{"formula": "Ca8Ag2In", "sg": "Cm", "xc": "r²SCAN", "D(EF) [per eV per atom]": 0.85}
{"formula": "Ca3Sn2N2", "sg": "P21/m", "xc": "r²SCAN", "D(EF) [per eV per atom]": 0.17}